First-principles data

LaZn in Pm3̄m by DFT (PBEsol) => unit cell volume (Z = 1) 50.16 Å³
Cs₂SiTe₃ in C2/m by DFT (PBE) => unit cell volume 1203 Å³, number of atoms in the cell 24
TaBP in Pnma by DFT (PBE) => cell volume 156.2 Å³, number of atoms in the cell 12
WHfS₃Se in P3m1 by r2SCAN+D3(BJ) => volume of the unit cell 122.8 Å³, number of formula units Z 1, volume per atom 20.47 Å³
Sc4S5Se in C2/m by DFT (PBEsol) => unit cell volume (20 atoms) 427.8 Å³
VO₂F in C2/m by r2SCAN+rVV10 => cell volume V (32 atoms) 469.8 Å³
Sn₂CdSeTe₂ in P3m1 by DFT (PBE) => conventional cell volume 180.4 Å³, number of formula units Z 1
SnSSe in P3m1 by DFT-LDA => unit-cell volume 138.6 Å³, number of atoms in the cell 6
Bi₂GeS₄ in R3̄m by r2SCAN+D4 => unit-cell volume (hexagonal axes, Z = 3) 516.8 Å³
Be₂CuGaTe₄ in I4̄2m by DFT-LDA => cell volume 378.0 Å³, number of atoms in the cell 16
La₂Co₂GeSi in P4mm by r2SCAN+rVV10 => unit cell volume (6 atoms) 120.1 Å³
Ba₂PdGe in R3m by HSE06 hybrid DFT => unit-cell volume (hexagonal axes, 12 atoms) 482.4 Å³
stannite-type Cu₂CdGeTe₄ by r2SCAN+D3(BJ)-ATM => unit cell volume 451.9 Å³, number of formula units Z 2, volume per atom 28.25 Å³
Cs₃PO₃S in P2₁/m by r2SCAN meta-GGA => unit cell volume 397.1 Å³, number of atoms in the cell 16
YRu in P63/mmc by vdW-DF3-opt1 => unit cell volume (Z = 2) 89.87 Å³
Fe₃Ni₁₂Ge in P4/mmm by r2SCAN meta-GGA => cell volume (16 atoms) 174.6 Å³